Computed values

r2SCAN+rVV10 run on Ba₂HoInSe₅ [Cmc2₁, orthorhombic] finished: density of states effective mass for electrons = 0.28 mₑ, 300 K effective density of conduction-band states NC = 3.7e+18 per cm³, energy difference between the first and second conduction bands = 0.50 eV, mh* = 1.0 mₑ, mdh* = 1.3 mₑ, VB effective density of states at 300 K = 3.6e+19 per cm³
r2SCAN+U run on NiMnO₂F₂ [P2/c, monoclinic] finished: cV(298 K) = 0.619 J/g·K
r2SCAN run on Na₃Li₅Cl₈ [R3̄m, rhombohedral] finished: E above hull = 18 meV atom⁻¹, cohesive energy per atom = 3.41 eV per atom, density = 2.15 g cm⁻³
r2SCAN run on MgHgSe2 [P-4m2] finished: bulk modulus B = 50 GPa
r2SCAN run on La2TaRh3Ge4 [P-4m2] finished: density = 9.13 g cm⁻³
r2SCAN+rVV10 run on Na₂TlRuCl₈ [P2/m, monoclinic] finished: electron effective mass me* at 21° from a = 21 mₑ
r2SCAN+U+rVV10 run on Mn₅SnO₁₂ [C2/m, monoclinic] finished: average partial charge on manganese by Bader partitioning = 1.99 e, average partial charge on tin by Bader partitioning = 2.55 e, average partial charge on oxygen by Bader partitioning = -1.04 e
HSE06 run on RbPbCuCl₆ [C2, monoclinic] finished: calculated direct band gap = 0.99 eV, calculated E_gap with SO coupling = 0.93 eV
r2SCAN run on InGaTeO6 [P42nm], (110) surface finished: surface formation energy = 1.2 J/m2
r2SCAN+U and HSE06 run on SnMoO₄ [I4₁md, tetragonal] finished: ε_inf = 6.30, lattice contribution to the permittivity ε_latt = 11.2, optical index n = 2.51, refractive index anisotropy (Δn) = 0.160, below-gap reflectance = 0.185, αe = 10.8 Å³ per formula unit
r2SCAN run on Na₅LuW₄O₁₆ [I4₁/a, tetragonal] finished: G-modulus = 23.3 GPa, Young's modulus = 61.7 GPa, Poisson ratio = 0.32, density = 5.87 g cm⁻³, bulk modulus of elasticity = 57.4 GPa, universal elastic anisotropy index = 0.22
r2SCAN+rVV10 with HSE06 band edges run on Fm-3m Al(111) on P-3m1 SnSe2(0001) (remark: this method failed a lab check: a barrier's change between two metals on one substrate) finished: n-type SBH = 0.35 eV, p-type SBH = 0.92 eV
r2SCAN+U shifted to the HSE06 gap run on vanadium dioxide [C2/c, monoclinic] finished: long-wavelength refractive index = 2.31, ε_inf = 5.35, real refractive index (589 nm) = 2.61, Δn(λ → ∞) = 0.180, double refraction for 589 nm light = 0.289, photon energy hν at the 1 per micron onset of direct absorption = 2.25 eV; vs expt.: VO2 (P21/c): refractive index 2.76 (at 3400 nm), electronic permittivity 9.7
r2SCAN run on ThPa₂O₆ [P3̄m1, trigonal] finished: on-site magnetic moment m_Th = 0.04 μ_B, on-site magnetic moment m_Pa = 0.68 μ_B
r2SCAN + spin-orbit coupling run on Co₂ZrIn [P6₃/mmc, hexagonal] finished: orbital magnetic moment of cobalt with spins along the a axis = 0.063 μ_B, m_orb(Co) for M ∥ c = 0.057 μ_B
PBEsol run on lanthanum yttrium oxide [P3m1, trigonal] finished: atomic volume = 15 Å³/atom
r2SCAN run on Y₅Zr₄ [I4/mmm, tetragonal] finished: bulk modulus B = 53 GPa
r2SCAN run on MgZrO3 [R3c], (11-26) surface finished: surface formation energy = 1.8 J/m2
r2SCAN run on Pb₄Zn₂Si₃O₁₁(SO₄) [P2₁, monoclinic] finished: me* = 1.50 mₑ
r2SCAN+rVV10 run on 1L-SnSe₂/1L-Sb₂Te₂Se (remark: unreliable, as it has next to no gap) finished: interlayer binding energy = 14.20 meV/Å^2, d_int = 3.541 Å, interface dipole potential step = 0.167 eV
r2SCAN run on CoNiB2 [Amm2] finished: softest optical mode frequency at q = 0 (negative if unstable) = 238.7 cm^-1
r2SCAN run on PtTi₃N₂ [P6₃/mmc, hexagonal] finished: density = 8.72 g cm⁻³, formation energy ΔEcp relative to the most competing phases = 52 meV atom⁻¹, cohesive energy per atom = 6.46 eV per atom, N(EF) = 0.43 per eV per atom
r2SCAN run on Ag₃MnS₄ [I4̄2m, tetragonal] finished: Ag 4d contribution to N(EF) in states per eV per Ag atom = 0.13, Mn 3d contribution to N(EF) in states per eV per Mn atom = 0.53, S 3p contribution to N(EF) in states per eV per S atom = 0.36
PBEsol run on molybdenum phosphide [P6̄m2, hexagonal], [112̄0]–[0001] shear strain: +1.2% finished: softest optical mode frequency at q = 0 (negative if unstable) = 400.6 cm^-1